Simulation summary

potassium hexafluorocobaltate(III) (K₃CoF₆) (Fm3̄m, #225) by r2SCAN, of the electrons alone, at long wavelengths => refractive index (RI) 1.470, n_max − n_min 0.000
LiAgSn₂Te₃ (R3m, #160) by r2SCAN, of the electrons alone => refractive index (RI) 4.540, n_max − n_min 0.681
Ga₄SnS₄ (Pa3̄, #205) by r2SCAN, of the electrons alone, at long wavelengths => refractive index (RI) 2.760, n_max − n_min 0.000
LiSc(CN₂)₂ (C2/m, #12) by PBEsol, of the electrons alone => refractive index (RI) 2.129, n_max − n_min 0.852
CsNa₂LuF₆ (P2₁, #4) by r2SCAN, of the electrons alone, at long wavelengths => refractive index (RI) 1.425, n_max − n_min 0.016
K₂Zr₃OF₁₂ (R3̄m, #166) by r2SCAN, of the electrons alone, at long wavelengths => refractive index (RI) 1.578, n_max − n_min 0.030
aluminum sulfide (Al₂S₃) (R3̄c, #167) by r2SCAN, of the electrons alone => refractive index (RI) 2.537, n_max − n_min 0.041
Hf2PoO6 (P-31m) by r2SCAN, of the electrons alone, at long wavelengths => refractive index (RI) 2.321, n_max − n_min 0.069
TiPN3 (Pmc21) by r2SCAN, of the electrons alone, at long wavelengths => refractive index (RI) 2.640, n_max − n_min 0.473
CaPb₂S₃ (P3̄m1, #164) by r2SCAN, of the electrons alone, at long wavelengths => refractive index (RI) 2.892, n_max − n_min 0.123
Ca3Cu2Zn2P4 (P-3m1) by r2SCAN, of the electrons alone, at long wavelengths => refractive index (RI) 3.255, n_max − n_min 0.256
Na₃GaAl₂F₁₂ (P1, #1) by r2SCAN, of the electrons alone, at long wavelengths => refractive index (RI) 1.332, n_max − n_min 0.013
LiBe3GaS5 (P1) by r2SCAN, of the electrons alone => refractive index (RI) 2.221, n_max − n_min 0.034
RbTi₂N₃ (P3̄m1, #164) by PBEsol, of the electrons alone, at long wavelengths => refractive index (RI) 3.337, n_max − n_min 1.108
Rb₃UTaO₇ (Cmcm, #63) by r2SCAN, of the electrons alone, at long wavelengths => refractive index (RI) 1.986, n_max − n_min 0.221
antimony selenoiodide (SbSeI) (Pnma, #62) by r2SCAN, of the electrons alone, at long wavelengths => refractive index (RI) 3.128
TiSnO₄ (P2/c, #13) by PBEsol, of the electrons alone, at long wavelengths => refractive index (RI) 2.425, n_max − n_min 0.086
Ca₄Si₃O₉(OH)₂ (Ama2, #40) by r2SCAN, of the electrons alone, at long wavelengths => refractive index (RI) 1.659, n_max − n_min 0.004 [expt.: Ca4Si3O9(OH)2 (foshagite, P-1): refractive index 1.598 (at 589 nm, greatest principal value)]
sodium antimonite (NaSbO₂) (C2/c, #15) by r2SCAN, of the electrons alone, at long wavelengths => refractive index (RI) 2.020, n_max − n_min 0.215
thallium perrhenate (TlReO₄) (P4̄, #81) by r2SCAN, of the electrons alone, at long wavelengths => refractive index (RI) 1.840, n_max − n_min 0.002
Sr₇W₄O₁₉ (C2, #5) by r2SCAN, of the electrons alone, at long wavelengths => refractive index (RI) 2.058, n_max − n_min 0.077
NaLaZrO₄ (Pnma, #62) by r2SCAN, of the electrons alone, at long wavelengths => refractive index (RI) 2.007, n_max − n_min 0.090
AgLuTe₂ (P4̄n2, #118) by r2SCAN, of the electrons alone => refractive index (RI) 3.215, n_max − n_min 0.065
SrZnOSe (P6₃mc, #186) by r2SCAN, of the electrons alone, at long wavelengths => refractive index (RI) 2.190, n_max − n_min 0.232